Calculated properties

* K3BeF5 in I4/mcm: r2SCAN meta-GGA Vzz(Be) -0.03 ×10²¹ V/m², beryllium electric field gradient (EFG) asymmetry parameter 0.00, magnitude of e²qQ/h at the Be site 0.038 MHz, highest nuclear quadrupole resonance frequency of beryllium 0.019 MHz
* Cu3BaAs2 in C2/m, #12: r2SCAN meta-GGA real part of the dielectric function at 633 nm 8.9, imaginary part of the dielectric function at 633 nm 9.0
* U2MnRb2S6 in C2/m, #12: r2SCAN+rVV10 local magnetic moment on Mn 4.39 μB, local magnetic moment on U 1.96 μB
* CuCaSr3 in Pm-3m, #221: r2SCAN meta-GGA strontium electric field gradient (EFG) asymmetry parameter 0.00, Vzz(Ca) 0.00 ×10²¹ V/m², Vzz(Cu) 0.00 ×10²¹ V/m²
* amorphous Al58Si35Ba7 oxide: r2SCAN+rVV10 (remark: a learned potential made the glass) average BEC of Al 2.71 e, average BEC of Ba 2.64 e, average BEC of O -1.75 e, average BEC of Si 3.14 e
* Zn9Cu4Y11 in Cmmm, #65: r2SCAN meta-GGA Fermi-level density of states 0.69 per eV per atom
* kesterite silver zinc tin sulfide, hole carriers: r2SCAN with spin–orbit coupling (remark: The undoped crystal's own electrons and holes change the coefficient by 10 μV/K or more up to 10¹⁸ per cm³ at 900 K, and the second set's often at heavier doping and lower temperature too. Those values hang on the gap, and on giving electrons and holes the same relaxation time. r2SCAN usually makes a gap too narrow. HSE06 gives these bands a gap of 1.63 eV) thermopower at 600 K for a doping level of 1e+18 cm⁻³ 660 uV/K, thermopower at 600 K for a doping level of 1e+19 cm⁻³ 463 uV/K, thermopower at 600 K for a doping level of 1e+20 cm⁻³ 278 uV/K, thermopower at 600 K for a doping level of 1e+21 cm⁻³ 128 uV/K
* V3Sn in Pm-3n: r2SCAN meta-GGA bulk modulus 117 GPa
* K3ErSi3O8(OH)2 in Pnma: r2SCAN meta-GGA stiffness matrix element C11 153 GPa, stiffness matrix element C12 34.8 GPa, stiffness matrix element C13 33.7 GPa, stiffness matrix element C22 69.0 GPa, stiffness matrix element C23 25.1 GPa, stiffness matrix element C33 130 GPa
* MgRbBO3 in P2_13, #198: r2SCAN meta-GGA frequency of the highest polar LO mode 1391 cm⁻¹
* Ni2MgLa2 in P4/mbm, #127: r2SCAN meta-GGA √⟨u_c²⟩ of La at 298 K 0.106 Å, rms displacement of La perpendicular to c at 298 K 0.111 Å, √⟨u_c²⟩ of Mg at 298 K 0.127 Å, rms displacement of Mg perpendicular to c at 298 K 0.123 Å, √⟨u_c²⟩ of Ni at 298 K 0.132 Å, rms displacement of Ni perpendicular to c at 298 K 0.154 Å
* SnBa2CsS4Cl in P2_1/c, #14, lattice parameters and atomic positions from r2SCAN+rVV10: DD-r2SCANH with spin-orbit coupling theoretical Eg (direct) 4.67 eV